Calculated properties

[MACE-MPA-0 (machine-learned potential)] Au2HgInSn (No. 187): unit cell volume = 246.7 Å³, number of atoms in the cell = 10